Crystal  Space group  Case  Functional  Remark  Result
YCu4Ge2 (yttrium copper germanide)  P42/mnm  (211) face  the study of adsorption in HSE06+D4 (starting from r²SCAN's structures)  -  adsorption energy of H by HSE06+D4 -0.46 eV; adsorption energy of CO by HSE06+D4 -0.83 eV; adsorption energy of H less that of CO by HSE06+D4 0.38 eV
PdCu47Ge6 (palladium copper germanide)  P1  (001) face  the study of adsorption in HSE06+D4 (starting from r²SCAN's structures)  on one of two sides that nearly tie  adsorption energy of H by HSE06+D4 0.25 eV; adsorption energy of H less that of CO by HSE06+D4 1.00 eV
YZr4N4 (yttrium zirconium nitride)  C2/m  (31-2) face  the study of adsorption in HSE06+D4 (starting from r²SCAN's structures)  -  adsorption energy of H by HSE06+D4 -0.87 eV; adsorption energy of Cl by HSE06+D4 -2.73 eV; adsorption energy of H less that of Cl by HSE06+D4 1.86 eV
TaCo2B3 (tantalum cobalt boride)  Pnma  (210) face  the study of adsorption in HSE06+D4 (starting from r²SCAN's structures)  -  adsorption energy of H by HSE06+D4 -0.84 eV
Pt3Sb2 (platinum antimonide)  Ibam  (010) face  the study of adsorption in HSE06+D4 (starting from r²SCAN's structures)  -  adsorption energy of H by HSE06+D4 -0.29 eV; adsorption energy of CO by HSE06+D4 -1.08 eV; adsorption energy of H less that of CO by HSE06+D4 0.79 eV